Within r2SCAN, Sc6SbP2Se3 [C2/m] is found to have an elastic constant (C46) of -8.2 GPa.
Within r²SCAN+rVV10, the (0001) surface plane of K2NbSe2 (potassium niobium selenide) [R3m] is found to have a work function of 3.33 eV.
K3Pm2SmO6 (potassium promethium samarium oxide) [C2/m] was studied in HSE06 (remark: 4f levels left out), where its calculated band gap equals 5.23 eV.
Within r2SCAN, LiAg3Ir2O6 (lithium silver iridium oxide) [C2/m] is found to have a nearest neighbours (Ir–O) of 2.00 Å, a nearest neighbours (Ag–O) of 2.10 Å and a nearest neighbours (Li–O) of 2.14 Å.
the SiC (110) [F-43m]/NaHF2 (11-20) [R-3m] heterojunction was studied in r²SCAN+rVV10 with HSE06 band edges, where its valence offset (film less substrate) equals 5.54 eV and its conduction offset (film less substrate) equals -1.65 eV.
Within r2SCAN, Pd6BiTe (palladium bismuth telluride) [P4/mmm] is found to have a field gradient Vzz (Bi) of -4.02 ×10²¹ V/m², a field gradient's asymmetry (Bi) of 0.00, a quadrupole coupling size (Bi) of 41.0 MHz and a highest NQR line (Bi) of 6.83 MHz.
Within r²SCAN+rVV10, NiSb2 (010) [Pnnm] on top of ScAlN2 (100) [Pmc21] [wurtzite (11-20)] (remark: this method failed a lab check: work of separation) is found to have a work of separation of 1.02 J/m².
Within SOGGA, the (100) surface plane of CoGe2 (cobalt germanide) [C2/m] (slab thickness = 14.4 Å) (remark: doubtful: it includes the strain energy of another functional's geometry) is found to have a surface energy of 1.38 J/m2.